Task: estimate the r2SCAN+rVV10 with HSE06 band edges result for P-6m2 WN(10-10) on Fm-3m SnF3(100) (remark: this method failed a lab check: a barrier's change between two metals on one substrate).
Answer: Schottky barrier height for electrons 0.90 eV and Schottky barrier height for holes 3.07 eV